{"compound": "orthorhombic intermetallic LiYbBi", "space_group": "Pnma", "method": "r2SCAN+rVV10", "convex hull distance ΔE_hull [meV atom⁻¹]": 0.0, "crystal binding energy relative to isolated atoms [eV/atom]": 3.03, "DOS(E_F) [per eV per atom]": 0.22, "bare Sommerfeld coefficient [mJ/(mol K²)]": 1.59, "calculated density [g/cc]": 8.71, "SOC-corrected formation energy [eV/atom]": -0.849}
{"compound": "Mg4ZnGa2", "space_group": "R-3m", "method": "r2SCAN meta-GGA", "convex hull distance ΔE_hull [meV atom⁻¹]": 68, "crystal binding energy relative to isolated atoms [eV/atom]": 2.09, "DOS(E_F) [per eV per atom]": 0.36, "bare Sommerfeld coefficient [mJ/(mol K²)]": 5.95, "calculated density [g/cc]": 3.62}
{"compound": "hexagonal nickel niobium sulfide (NiNb3S6)", "space_group": "P6_322", "method": "r2SCAN meta-GGA", "convex hull distance ΔE_hull [meV atom⁻¹]": 0.0, "crystal binding energy relative to isolated atoms [eV/atom]": 5.36, "DOS(E_F) [per eV per atom]": 0.37, "bare Sommerfeld coefficient [mJ/(mol K²)]": 8.6, "calculated density [g/cc]": 5.04, "experimental value": "density = 5.15 g/cm³ (X-ray)"}
{"compound": "tetragonal scandium gallium silicide (Sc5GaSi2)", "space_group": "I4/mcm", "method": "r2SCAN meta-GGA", "convex hull distance ΔE_hull [meV atom⁻¹]": 29, "crystal binding energy relative to isolated atoms [eV/atom]": 4.75, "DOS(E_F) [per eV per atom]": 0.57, "bare Sommerfeld coefficient [mJ/(mol K²)]": 10.72, "calculated density [g/cc]": 3.64}
{"compound": "monoclinic intermetallic Ta2Ni3Pd4", "space_group": "C2/m", "method": "r2SCAN meta-GGA", "convex hull distance ΔE_hull [meV atom⁻¹]": 77, "crystal binding energy relative to isolated atoms [eV/atom]": 5.47, "DOS(E_F) [per eV per atom]": 0.55, "bare Sommerfeld coefficient [mJ/(mol K²)]": 11.70, "calculated density [g/cc]": 12.86, "SOC-corrected formation energy [eV/atom]": -0.327}
{"compound": "cubic intermetallic YMgRhCu", "space_group": "F-43m", "method": "r2SCAN meta-GGA", "convex hull distance ΔE_hull [meV atom⁻¹]": 111, "crystal binding energy relative to isolated atoms [eV/atom]": 4.20, "DOS(E_F) [per eV per atom]": 0.64, "bare Sommerfeld coefficient [mJ/(mol K²)]": 6.04, "calculated density [g/cc]": 6.48}
{"compound": "orthorhombic uranium rhenium boride (UReB4)", "space_group": "Pbam", "method": "r2SCAN meta-GGA", "convex hull distance ΔE_hull [meV atom⁻¹]": 0.0, "DOS(E_F) [per eV per atom]": 0.37, "bare Sommerfeld coefficient [mJ/(mol K²)]": 5.22, "calculated density [g/cc]": 12.54, "SOC-corrected formation energy [eV/atom]": -0.595}
{"compound": "Mg2Ga2Sn", "space_group": "P4/mbm", "method": "r2SCAN meta-GGA", "convex hull distance ΔE_hull [meV atom⁻¹]": 116, "crystal binding energy relative to isolated atoms [eV/atom]": 2.53, "DOS(E_F) [per eV per atom]": 0.35, "bare Sommerfeld coefficient [mJ/(mol K²)]": 4.10, "calculated density [g/cc]": 5.00, "SOC-corrected formation energy [eV/atom]": -0.054}
{"compound": "tetragonal yttrium rhodium gallium germanide (Y2Rh3GaGe4)", "space_group": "P-4m2", "method": "r2SCAN meta-GGA", "convex hull distance ΔE_hull [meV atom⁻¹]": 86, "crystal binding energy relative to isolated atoms [eV/atom]": 5.07, "DOS(E_F) [per eV per atom]": 0.41, "bare Sommerfeld coefficient [mJ/(mol K²)]": 9.6, "calculated density [g/cc]": 7.88}
{"compound": "orthorhombic intermetallic La3Pt4Zn4", "space_group": "Immm", "method": "r2SCAN meta-GGA", "convex hull distance ΔE_hull [meV atom⁻¹]": 0.0, "crystal binding energy relative to isolated atoms [eV/atom]": 4.64, "DOS(E_F) [per eV per atom]": 0.49, "bare Sommerfeld coefficient [mJ/(mol K²)]": 12.6, "calculated density [g/cc]": 10.79, "SOC-corrected formation energy [eV/atom]": -0.937}
{"compound": "Pd3PtBi4", "space_group": "Cm", "method": "r2SCAN meta-GGA", "convex hull distance ΔE_hull [meV atom⁻¹]": 61, "crystal binding energy relative to isolated atoms [eV/atom]": 3.62, "DOS(E_F) [per eV per atom]": 0.42, "bare Sommerfeld coefficient [mJ/(mol K²)]": 7.92, "calculated density [g/cc]": 13.03, "SOC-corrected formation energy [eV/atom]": -0.149}
{"compound": "monoclinic chromium tantalum selenide (Cr2TaSe6)", "space_group": "C2/m", "method": "r2SCAN+rVV10", "convex hull distance ΔE_hull [meV atom⁻¹]": 26, "crystal binding energy relative to isolated atoms [eV/atom]": 4.34, "DOS(E_F) [per eV per atom]": 0.33, "bare Sommerfeld coefficient [mJ/(mol K²)]": 6.93, "calculated density [g/cc]": 6.36, "SOC-corrected formation energy [eV/atom]": -0.777}
{"compound": "tetragonal intermetallic CaMg2Au4", "space_group": "I4/mmm", "method": "r2SCAN meta-GGA", "convex hull distance ΔE_hull [meV atom⁻¹]": 5, "crystal binding energy relative to isolated atoms [eV/atom]": 3.41, "DOS(E_F) [per eV per atom]": 0.27, "bare Sommerfeld coefficient [mJ/(mol K²)]": 4.41, "calculated density [g/cc]": 10.62, "SOC-corrected formation energy [eV/atom]": -0.675}
{"compound": "orthorhombic intermetallic ScCu2Ga2", "space_group": "Immm", "method": "r2SCAN meta-GGA", "convex hull distance ΔE_hull [meV atom⁻¹]": 37, "crystal binding energy relative to isolated atoms [eV/atom]": 3.88, "DOS(E_F) [per eV per atom]": 0.33, "bare Sommerfeld coefficient [mJ/(mol K²)]": 3.90, "calculated density [g/cc]": 6.78}
{"compound": "trigonal scandium zirconium nitride (ScZrN)", "space_group": "P3m1", "method": "r2SCAN meta-GGA", "convex hull distance ΔE_hull [meV atom⁻¹]": 101, "crystal binding energy relative to isolated atoms [eV/atom]": 6.20, "DOS(E_F) [per eV per atom]": 0.53, "bare Sommerfeld coefficient [mJ/(mol K²)]": 3.72, "calculated density [g/cc]": 5.12}
{"compound": "orthorhombic vanadium manganese germanide (V5Mn6Ge)", "space_group": "Cmmm", "method": "r2SCAN meta-GGA", "convex hull distance ΔE_hull [meV atom⁻¹]": 0.0, "crystal binding energy relative to isolated atoms [eV/atom]": 4.14, "DOS(E_F) [per eV per atom]": 0.39, "bare Sommerfeld coefficient [mJ/(mol K²)]": 10.9, "calculated density [g/cc]": 6.74}
{"compound": "trigonal SnY3CN", "space_group": "P-3m1", "method": "r2SCAN meta-GGA", "convex hull distance ΔE_hull [meV atom⁻¹]": 118, "crystal binding energy relative to isolated atoms [eV/atom]": 5.69, "DOS(E_F) [per eV per atom]": 0.32, "bare Sommerfeld coefficient [mJ/(mol K²)]": 4.56, "calculated density [g/cc]": 5.79, "SOC-corrected formation energy [eV/atom]": -1.024}
{"compound": "CaPtGe2Si", "space_group": "I4mm", "method": "r2SCAN meta-GGA", "convex hull distance ΔE_hull [meV atom⁻¹]": 77, "crystal binding energy relative to isolated atoms [eV/atom]": 4.65, "DOS(E_F) [per eV per atom]": 0.30, "bare Sommerfeld coefficient [mJ/(mol K²)]": 3.50, "calculated density [g/cc]": 7.15, "SOC-corrected formation energy [eV/atom]": -0.608}
{"compound": "orthorhombic BaGe (barium monogermanide)", "space_group": "Cmcm", "method": "r2SCAN meta-GGA", "convex hull distance ΔE_hull [meV atom⁻¹]": 0.0, "crystal binding energy relative to isolated atoms [eV/atom]": 3.68, "DOS(E_F) [per eV per atom]": 0.23, "bare Sommerfeld coefficient [mJ/(mol K²)]": 1.06, "calculated density [g/cc]": 5.27}
{"compound": "Ca2Rh2Sn", "space_group": "C2/c", "method": "r2SCAN meta-GGA", "convex hull distance ΔE_hull [meV atom⁻¹]": 3, "crystal binding energy relative to isolated atoms [eV/atom]": 4.32, "DOS(E_F) [per eV per atom]": 0.41, "bare Sommerfeld coefficient [mJ/(mol K²)]": 4.80, "calculated density [g/cc]": 6.07, "SOC-corrected formation energy [eV/atom]": -0.660}
{"compound": "trigonal intermetallic TiW2", "space_group": "P-3m1", "method": "r2SCAN meta-GGA", "convex hull distance ΔE_hull [meV atom⁻¹]": 9, "crystal binding energy relative to isolated atoms [eV/atom]": 6.94, "DOS(E_F) [per eV per atom]": 0.77, "bare Sommerfeld coefficient [mJ/(mol K²)]": 5.46, "calculated density [g/cc]": 14.44, "SOC-corrected formation energy [eV/atom]": -0.046}
{"compound": "orthorhombic intermetallic BaY3Ru", "space_group": "Pmma", "method": "r2SCAN meta-GGA", "convex hull distance ΔE_hull [meV atom⁻¹]": 54, "crystal binding energy relative to isolated atoms [eV/atom]": 4.32, "DOS(E_F) [per eV per atom]": 0.76, "bare Sommerfeld coefficient [mJ/(mol K²)]": 9.00, "calculated density [g/cc]": 4.96}
{"compound": "rhombohedral intermetallic Mg2Ni3Cu", "space_group": "R-3m", "method": "r2SCAN meta-GGA", "convex hull distance ΔE_hull [meV atom⁻¹]": 19, "crystal binding energy relative to isolated atoms [eV/atom]": 3.68, "DOS(E_F) [per eV per atom]": 0.71, "bare Sommerfeld coefficient [mJ/(mol K²)]": 10.08, "calculated density [g/cc]": 6.09}
{"compound": "tetragonal scandium rhodium iridium boride (Sc2Rh4Ir2B)", "space_group": "I4/mmm", "method": "r2SCAN meta-GGA", "convex hull distance ΔE_hull [meV atom⁻¹]": 0.0, "crystal binding energy relative to isolated atoms [eV/atom]": 6.40, "DOS(E_F) [per eV per atom]": 0.49, "bare Sommerfeld coefficient [mJ/(mol K²)]": 10.35, "calculated density [g/cc]": 11.72, "SOC-corrected formation energy [eV/atom]": -0.813}
{"compound": "Sc2NiGa5", "space_group": "I4/mmm", "method": "r2SCAN meta-GGA", "convex hull distance ΔE_hull [meV atom⁻¹]": 113, "crystal binding energy relative to isolated atoms [eV/atom]": 3.86, "DOS(E_F) [per eV per atom]": 0.35, "bare Sommerfeld coefficient [mJ/(mol K²)]": 6.64, "calculated density [g/cc]": 6.47}
{"compound": "tetragonal iron cobalt silicide (Fe2CoSi)", "space_group": "P4mm", "method": "r2SCAN meta-GGA", "convex hull distance ΔE_hull [meV atom⁻¹]": 102, "crystal binding energy relative to isolated atoms [eV/atom]": 4.91, "DOS(E_F) [per eV per atom]": 0.28, "bare Sommerfeld coefficient [mJ/(mol K²)]": 2.60, "calculated density [g/cc]": 7.53}
{"compound": "Ba3GaAlGe2", "space_group": "Imm2", "method": "r2SCAN meta-GGA", "convex hull distance ΔE_hull [meV atom⁻¹]": 0.0, "crystal binding energy relative to isolated atoms [eV/atom]": 3.54, "DOS(E_F) [per eV per atom]": 0.35, "bare Sommerfeld coefficient [mJ/(mol K²)]": 5.81, "calculated density [g/cc]": 4.90}
{"compound": "hexagonal gadolinium cobalt boride (GdCo3B2)", "space_group": "P6/mmm", "method": "r2SCAN meta-GGA", "convex hull distance ΔE_hull [meV atom⁻¹]": 36, "crystal binding energy relative to isolated atoms [eV/atom]": 5.47, "DOS(E_F) [per eV per atom]": 0.34, "bare Sommerfeld coefficient [mJ/(mol K²)]": 4.86, "calculated density [g/cc]": 9.06}
{"compound": "YGa2Ge", "space_group": "P4/mmm", "method": "r2SCAN meta-GGA", "convex hull distance ΔE_hull [meV atom⁻¹]": 90, "crystal binding energy relative to isolated atoms [eV/atom]": 3.91, "DOS(E_F) [per eV per atom]": 0.39, "bare Sommerfeld coefficient [mJ/(mol K²)]": 3.68, "calculated density [g/cc]": 6.43}
{"compound": "hexagonal intermetallic CaAgAl", "space_group": "P-6m2", "method": "r2SCAN meta-GGA", "convex hull distance ΔE_hull [meV atom⁻¹]": 56, "crystal binding energy relative to isolated atoms [eV/atom]": 3.13, "DOS(E_F) [per eV per atom]": 0.50, "bare Sommerfeld coefficient [mJ/(mol K²)]": 3.51, "calculated density [g/cc]": 4.23}
{"compound": "orthorhombic niobium manganese silicide (Nb2Mn4Si5)", "space_group": "Ibam", "method": "r2SCAN meta-GGA", "convex hull distance ΔE_hull [meV atom⁻¹]": 0.0, "crystal binding energy relative to isolated atoms [eV/atom]": 4.97, "DOS(E_F) [per eV per atom]": 0.41, "bare Sommerfeld coefficient [mJ/(mol K²)]": 10.8, "calculated density [g/cc]": 6.22}
{"compound": "tetragonal intermetallic MgRh2Al", "space_group": "P4/mmm", "method": "r2SCAN meta-GGA", "convex hull distance ΔE_hull [meV atom⁻¹]": 0.0, "crystal binding energy relative to isolated atoms [eV/atom]": 4.94, "DOS(E_F) [per eV per atom]": 0.27, "bare Sommerfeld coefficient [mJ/(mol K²)]": 2.52, "calculated density [g/cc]": 7.68}